First-principles data

L12-ordered Fe3Pt was studied in r2SCAN, where its volume of the unit cell equals 52.43 Å³ and its number of formula units Z equals 1.